Nb3SBr7 [P3m1], S vacancy by DD-RSH-CAM (remark: further charges may be stable) => trap level Et − Ev (+/0) 0.71 eV, trap depth Ec − Et (+/0) 1.32 eV
Sr₄Ti₄O₁₁ [Amm2] by r²SCAN+U => magnetisation μ0M 0.096 T, spin polarization at EF 97 %
RbNa₂Mn₃(P₂O₇)₂Cl [C2/c] by r²SCAN+U => electron density-of-states effective mass 0.49 m₀, electron effective density of states (Nc) at 300 K 8.5e+18 cm^-3, gap to the next-higher conduction band in the same spin channel 0.53 eV, hole density-of-states effective mass 15 m₀, Nv at 300 K 1.5e+21 cm^-3, splitting between the top valence band and the next same-spin band 0.00 eV
1T-tin diselenide, temperature: 600, bands: hse06, carriers: electrons, doping: 19 by phonons at Γ and the response to a field (r²SCAN+rVV10) => relative permittivity εr (static, AMSET input) 16.6, effective polar phonon frequency in energy units 27 meV
Ru₄FeIr₄ [I4/mmm], (101) surface, 10.2 Å film by PBEsol => average nearest-neighbor distance 2.575 Å, slab thickness between the outermost nuclei 8.849 Å, closest atom–atom distance 2.544 Å
NiSe (nickel selenide) [R3̄m], on the lattice of NiTe by r²SCAN+rVV10 => D(E) averaged from about 0.2 eV below to about 0.2 eV above EF 0.877 states/eV per atom, mean magnitude of the group velocity on the Fermi surface 3.453 10⁵ m/s
TiW(PO₄)₃ [R3c] by r²SCAN+U (remark: has imaginary modes; without LO-TO splitting) => highest-frequency Γ mode without LO–TO splitting 1279 cm^-1
CsZnSbTe₃ [Cmcm] by r²SCAN+rVV10 => CIELAB lightness L* 72, CIE a* -4, CIE b* 4, colour coordinate C* (CIELAB) 6
Ca5TeSe4 [I4/m] by r²SCAN+rVV10 => rigidity modulus 34.6 GPa, Young's modulus 84.5 GPa, Poisson ratio 0.22, density ρ 3.96 g/cc, bulk modulus 50.7 GPa, universal anisotropy 0.41
Ta₅CN₄ [P6̄m2] by r2SCAN => magnetic moment per atom 0.00 μB per atom
orthorhombic FeP₂(101)/cubic ZnS(110) by r²SCAN+rVV10 with HSE06 band edges => Ev(FeP₂) - Ev(ZnS) 1.02 eV, Ec(FeP₂) - Ec(ZnS) -0.774 eV
AlAs₀.₁₂₅P₀.₈₇₅–GaAs₀.₄₃₇₅P₀.₅₆₂₅ heterointerface, coherently strained to (001)-oriented GaAs₀.₃₇₅P₀.₆₂₅ by HSE06 + SOC => Ec(GaAs₀.₄₃₇₅P₀.₅₆₂₅) - Ec(AlAs₀.₁₂₅P₀.₈₇₅) 0.659 eV, Ev(AlAs₀.₁₂₅P₀.₈₇₅) - Ev(GaAs₀.₄₃₇₅P₀.₅₆₂₅) -0.763 eV, calculated energy gap of AlAs₀.₁₂₅P₀.₈₇₅ 2.123 eV, calculated energy gap of GaAs₀.₄₃₇₅P₀.₅₆₂₅ 2.020 eV
Ti₄CrN₅ [R3̄m] by PBEsol => C13 186.1 GPa, C33 478.8 GPa, C44 220.3 GPa, largest single-site spin moment (m_max) 1.894 μB, νH 0.232
Cs₂Hg₅ [C2/m] by r2SCAN => Hg–Hg nearest-neighbor distance 3.06 Å, shortest Cs–Hg bond length 3.72 Å
LaYNBr₃ [C2/m] by r²SCAN+rVV10 => formation energy relative to the convex hull 42 meV per atom, E_coh per atom 5.14 eV atom⁻¹, density ρ 4.85 g/cc
Rb₃AcPu₂S₆ [C2/m] by r²SCAN+rVV10 => calculated minimum direct band gap 0.75 eV, calculated Eg (with SOC) 0.69 eV
HfTaVO6 [P42nm], at 300 K by r²SCAN+U => lattice component of thermal conductivity (κl) 8.9 W/m·K, isotopically pure lattice thermal conductivity 9.0 W/m·K, lattice thermal conductivity at a grain size of 100 nm 5.6 W/m·K, thermal diffusivity of the lattice 3.3 mm²/s, CV per unit volume 2.72 MJ/(m³ K), anharmonic linewidth/frequency (heat-capacity-weighted, %) 2.0
Rb₂CeY₂S₆ [C2/m] by r²SCAN+rVV10 => formation energy relative to the convex hull 29 meV per atom, E_coh per atom 5.14 eV atom⁻¹, density ρ 3.48 g/cc
ordered HgS₀.₈Te₀.₂ [R3m] by vdW-DF2 => atomic volume 31.9 Å3/atom
Sc₃Ag₂Zn [P3̄m1] by r2SCAN => CIELAB lightness L* 69, CIE a* 5, CIE b* -2, colour coordinate C* (CIELAB) 5
InGaZnO4, neutral O vacancy (on the site with bonds of Ga 1.89, Ga 1.89, Zn 2.00, Zn 2.34 Å), ordered crystalline, charge 0 by CCSD(T) embedded in RPA+ (remark: this method missed its lab check) => E_f relative to half a free O₂ molecule 5.12 eV
Ca₃Cu₂O₄Br₂ [I4/mmm] by r²SCAN+rVV10 => phonon free energy Fph(50 K) 47 meV per atom, phonon free energy Fph(100 K) 44 meV per atom, phonon free energy Fph(200 K) 31 meV per atom, phonon free energy Fph(298 K) 8 meV per atom, phonon free energy Fph(600 K) -102 meV per atom, phonon free energy Fph(1000 K) -305 meV per atom
RbKZnO₂ [I4mm] by PET-MAD-S 1.6 (machine-learned potential) => minimum optical phonon frequency ω_min at the Γ point (imaginary modes negative) 63.35 cm^-1
RuPt₂AgRh₄ [R3̄m] by GAM => magnetic moment per atom 0.68 μB per atom
Ba₄AuIn₂ [I4/mmm] by r2SCAN => atomic volume 40.3 Å3/atom
Mn₂WO₅ [C2/c] by r²SCAN+U => principal component of the electric field gradient at the manganese site -2.78 ×10²¹ V/m², Mn quadrupolar asymmetry parameter ηQ 0.52, modulus of the manganese nuclear quadrupole coupling e²Qq/h 22.2 MHz, highest-frequency Mn NQR line 6.35 MHz, principal component of the electric field gradient at the tungsten site 38.8 ×10²¹ V/m², W quadrupolar asymmetry parameter ηQ 0.07
CdBiSb [C2/m] by r²SCAN+rVV10 => atomic volume 28.7 Å3/atom
SrNpN₃ [C2/m] by r2SCAN => principal component of the electric field gradient at the strontium site -2.53 ×10²¹ V/m², Sr quadrupolar asymmetry parameter ηQ 0.39, modulus of the strontium nuclear quadrupole coupling e²Qq/h 18.7 MHz, highest-frequency Sr NQR line 3.07 MHz
SrYAuTe₃ [Cmcm] by r²SCAN+rVV10 => average QTAIM charge of Sr 1.50 e, average QTAIM charge of Y 1.87 e, average QTAIM charge of Au -0.47 e, average QTAIM charge of Te -0.96 e
cubic ScNiBi(110)/cubic AlSb(110) junction by r²SCAN+rVV10 => work of separation 1.90 J m-2, minimum interfacial distance 2.56 Å, interface dipole (ID) -0.0950 eV
hexagonal AuSn(101̄1)/hexagonal Be(101̄0) junction by r²SCAN+rVV10 => work of separation 2.22 J m-2, minimum interfacial distance 2.22 Å, contact potential difference 0.141 eV
Heusler Co₂ZrSn by r²SCAN + SOC => orbital moment of Co for a-axis magnetisation 0.041 μB, orbital moment of Zr for a-axis magnetisation -0.006 μB